Simulation summary

Formula & Space group & Theory & Result \\
\hline
Ta2WB6 & R-3m & r2SCAN+rVV10 & conventional cell volume (hexagonal axes) 242.4 Å³; number of formula units Z 3 \\
strontia (SrO) & P4/nmm & rev-vdW-DF2 & unit cell volume (4 atoms) 66.63 Å³ \\
GdZnAlTe4 & Pnma & r2SCAN+rVV10 & volume of the unit cell 913.6 Å³; number of formula units Z 4 \\
Ag2HgSiTeSe3 & Pmn21 & LDA & unit cell volume (Z = 2) 410.6 Å³ \\